Computed values

compound	symmetry	method	result
Sn₁₁CrPb₄Te₁₆	I4/mmm	r2SCAN+rVV10	unit cell volume (Z = 2) 2037 Å³
TaIrRhZn	I-4m2	GGA-PBEsol	unit cell volume (8 atoms) 115.7 Å³
potassium hexabromohafnate	C2/m	PET-MAD-S 1.6 (machine-learned potential)	volume of the conventional unit cell 597.4 Å³; number of atoms in the cell 18
AlGa₃P₂As₂	Cmm2	r2SCAN meta-GGA	conventional cell volume 344.2 Å³; number of formula units Z 2